Computed values

According to r²SCAN+rVV10 with HSE06 band edges, a vacancy on the Mg sublattice (VMg) in Mg1 Te3 Zn2 (space group Cc, no. 9) (in the growth that favours it most) (remark: further charges may be stable) has a charge-state -1 formation energy (EF at the VB maximum) of 2.21 eV and a charge-state -2 formation energy (EF at the VB maximum) of 3.22 eV.
According to r²SCAN+U+rVV10, Br6 Cs1 Cu2 Li2 (space group C2/m, no. 12) has a cell volume per atom of 25.7 Å^3/atom.